First-principles data

We ran DFT-r2SCAN on the CaAs₂ (001) surface (P2₁/m) (As-terminated, with Ca beneath) and found that its WF is 2.77 eV. We ran DFT-r2SCAN on Ag₂In₂Te₃Se (C2) and found that its heat of formation is -0.41 eV/atom. When the (100) surface of Sc2NiIrAl4 (Amm2) (ending in half a plane of Al over ScNi and, on the other side, ending in half a plane of Al over Al and ScIr) is calculated with DFT-r2SCAN, the average surface energy is 1.95 J m⁻² and the mean surface stress (f_xx + f_yy)/2 (tension positive) is 1.2 N/m. We ran r2SCAN + SOC on holes in Bi₂ZnPdO₆ (R3) (remark: The undoped crystal's own electrons and holes change the coefficient by 10 μV/K or more up to 10¹⁸ per cm³ at 600 K and up to 10¹⁹ at 900 K, and the second set's often at heavier doping and lower temperature too. Those values, of which some even have their sign reversed, hang on the gap, and on giving electrons and holes the same relaxation time. r2SCAN usually makes a gap too narrow. HSE06 gives these bands a gap of 1.74 eV) and found that its (PF/τ)_max (300 K) is 23 ×10¹⁰ W/(m K² s), its (PF/τ)_max (600 K) is 33 ×10¹⁰ W/(m K² s) and its (PF/τ)_max (900 K) is 38 ×10¹⁰ W/(m K² s). We ran r2SCAN+rVV10 with HSE06 band edges on Sr on Rb's site in Rb2PtCl6 (Fm-3m) (remark: further charges may be stable) and found that its number of unpaired electrons per defect of charge +1 is 0.00 and its number of unpaired electrons per defect of charge 0 is 1. When Hg₂Ge₂AsP₃ (C2) is calculated with DFT-r2SCAN (remark: without LO-TO splitting), the ω_max(Γ) is 371 1/cm. When Y₂FeAlO₆ (P2₁/c) (for T = 300 K) is calculated with r2SCAN+U, the cubic anharmonicity of the forces at classical thermal amplitudes as a percentage of the harmonic term is 12, the percent of heat-carrying phonon scattering due to four-phonon processes is 5 and the tunnelling contribution as a percentage of thermal conductivity is 7. We ran DFT-r2SCAN on Mn₇Al₁₂ (P1̄) and found that its C11 is 200 GPa, its C12 is 41.9 GPa, its C13 is 37.8 GPa, its C22 is 203 GPa, its C23 is 45.7 GPa and its C33 is 210 GPa. When Ru₄Al₃B₂ (P4/mmm) is calculated with DFT-r2SCAN, the modulus of rigidity is 123 GPa and the elastic modulus is 316 GPa. We ran DFT-r2SCAN on Ti₅GaSb₂ (I4/mcm) and found that its interband contribution to ε_2 at 0.5 eV is 68, its interband contribution to ε_2 at 0.75 eV is 45, its interband contribution to ε_2 at 1 eV is 34, its interband contribution to ε_2 at 1.25 eV is 23, its interband contribution to ε_2 at 1.5 eV is 22 and its interband contribution to ε_2 at 2 eV is 14. When Ba8GaSn2 (C2/m) is calculated with DFT-r2SCAN, the C46 is -0.9 GPa. We ran DFT-r2SCAN on Ho₃(SeO₃)₄F (P6₃mc) and found that its heat of formation is -2.23 eV/atom. When KNaSiF₆ (sodium potassium fluorosilicate) (Pnma) is calculated with DFT-r2SCAN, the energy above the ground-state hull is 6 meV per atom, the cohesive energy (E_coh) is 4.69 eV/atom and the mass density is 2.80 g/cc. When RbLiMg₂I₆ (P3̄1m) is calculated with r2SCAN+rVV10, the atomic volume is 39.5 Å³ per atom. When Zn4P6N12S (I-43m) is calculated with DFT-r2SCAN, the frequency of the highest polar LO mode is 1150 1/cm. We ran DFT-HSE06 on Pt₂SnSiSe₂ (P2₁) and found that its theoretical direct band gap is 1.37 eV.